Calculated properties

1. NiIrO4 in I41md: r²SCAN+U total spin moment per formula unit 1.03 μB
2. TlAgCd₂Te₃ in P6₃/mmc, no. 194: r²SCAN+rVV10 total magnetic moment 0.00 μB per formula unit
3. Zn₂Co₃Se₅ in I4̄m2, no. 119: r²SCAN total magnetic moment per formula unit 0.00 μB
4. La₂SiO₂ in I4/mmm, no. 139: r²SCAN total spin moment 0.00 μB/formula unit